DFT results

hybrid DFT (HSE06) run on Y2Co2Te (P-6m2) (remark: another spin order may be lower) finished: magnetic moment = 2.21 μB per formula unit